First-principles data

When an antimony vacancy in LaSb<sub>3</sub>Te<sub>6</sub> (P2<sub>1</sub>/m, monoclinic) (Wyckoff position 2e (0.61, 0.25, 0.14), at the chemical potential limit most favorable to the defect) is calculated with r2SCAN+rVV10 with HSE06 band edges (remark: further charges may be stable), the ΔH<sub>f</sub> (E<sub>F</sub> = E<sub>VBM</sub> + E<sub>g</sub>/2) is 0.58 eV.
We ran r2SCAN with HSE06 band edges on a magnesium dopant on a copper site in barium copper sulfide fluoride (P4/nmm, tetragonal) (at the defect's most favorable μ limit) and found that its ΔH<sub>f</sub> (E<sub>F</sub> = E<sub>VBM</sub> + E<sub>g</sub>/2) is 1.85 eV.